Formula, Space group, Theory, Remark, Bulk over shear modulus, Longitudinal sound speed [km/s], Transverse sound speed [km/s], Mean sound speed [km/s], Debye temperature [K], Minimum lattice thermal conductivity [W/(m K)], experiment
VTl₂KSe₄, "I4̄2m, No. 121", r²SCAN+rVV10, -, 3.30, 2.44, 1.13, 1.28, 124, 0.28, -
SrGe2F6, C2/m, r²SCAN+rVV10, -, 2.40, 3.79, 1.96, 2.19, 259, 0.68, -
PtNiTa, "Ama2, No. 40", r2SCAN, "metallic, and in good metals electrons carry most of the heat", 3.09, 4.65, 2.21, 2.49, 303, 0.85, -
Zn₄MgTe₅, "P3m1, No. 156", r²SCAN+rVV10, -, 2.32, 3.81, 2.00, 2.23, 216, 0.46, -
Au₄PdCa, "F4̄3m, No. 216", r2SCAN, "metallic, and in good metals electrons carry most of the heat", 3.00, 3.53, 1.69, 1.90, 211, 0.53, -
CuZn3InS5, P1, r2SCAN, -, 2.39, 5.18, 2.69, 3.01, 329, 0.79, -
AgTmSe₂, "P2₁2₁2₁, No. 19", r2SCAN, -, 2.37, 3.55, 1.84, 2.06, 213, 0.48, -
Pt₅PdCo₄, "P4/mmm, No. 123", r2SCAN, "metallic, and in good metals electrons carry most of the heat", 2.49, 4.70, 2.41, 2.69, 335, 0.92, -
Sc₂Se₃, "Fddd, No. 70", r2SCAN, -, 1.46, 4.70, 2.81, 3.11, 320, 0.69, -
ZnS₂O₇, "P1̄, No. 2", r2SCAN, -, 1.57, 4.48, 2.63, 2.91, 367, 0.97, -
SrGeO₃, "C2/c, No. 15", r2SCAN, -, 2.32, 5.38, 2.81, 3.15, 379, 1.0, -
TiRuRhIr, Pmmm, r2SCAN, "metallic, and in good metals electrons carry most of the heat", 1.98, 5.98, 3.28, 3.66, 451, 1.2, -
Ag₂CaGeF₈, "P2/m, No. 10", r2SCAN, -, 2.52, 3.29, 1.67, 1.88, 228, 0.61, -
Ti2Pd3Zn, P4mm, r2SCAN, "metallic, and in good metals electrons carry most of the heat", 3.68, 5.06, 2.26, 2.55, 307, 0.87, -
1T-TaS₂, -, r²SCAN+rVV10, "metallic, and in good metals electrons carry most of the heat", 1.41, 3.70, 2.23, 2.47, 273, 0.63, "Debye temperature = 165 K (1T, calorimetric, quenched with excess S; from T^3 term, counting one atom per mole, low-temperature heat capacity)"
C₄H₁₄CaN₂O₇, "P1̄, No. 2", r²SCAN+rVV10, -, 2.47, 4.06, 2.08, 2.33, 335, 1.1, -